r2SCAN meta-GGA run on CoIrB2 in No. 26 finished: unit cell volume (Z = 2) = 71.36 Å³, volume per atom = 8.920 Å³
vdW-DF-cx run on GdAgGe in No. 189 finished: unit cell volume (9 atoms) = 184.5 Å³
PET-OMAD-S (machine-learned potential) run on NaCu3Ru2S6 in No. 12 finished: unit cell volume = 457.8 Å³, number of formula units Z = 2
r2SCAN+rVV10 run on LaPS in Pnma finished: unit cell volume (12 atoms) = 272.2 Å³
r2SCAN meta-GGA run on BaO in No. 136 finished: unit cell volume = 216.5 Å³, number of formula units Z = 4, volume per atom = 27.06 Å³
r2SCAN+rVV10 run on Ag2GeTe3 in No. 36 finished: unit cell volume = 738.2 Å³, number of formula units Z = 4
GGA-PBEsol run on MgY2Cu2 in No. 127 finished: unit cell volume (10 atoms) = 208.3 Å³
r2SCAN meta-GGA run on Ba4Nb4O11 in P4/mmm finished: unit cell volume (19 atoms) = 275.5 Å³
MS0 run on Mg2SiO4 in Cmc21 finished: unit cell volume (28 atoms) = 243.0 Å³
Stillinger-Weber (force field) run on Cd2HgZn3Te6 in No. 156 finished: unit cell volume (12 atoms) = 371.7 Å³
r2SCAN meta-GGA run on Y4SnGeSe2 in No. 10 finished: unit cell volume (8 atoms) = 209.9 Å³, volume per atom = 26.24 Å³
r2SCAN+rVV10 run on CsCuZrSeS2 in No. 63 finished: unit cell volume (Z = 4) = 596.9 Å³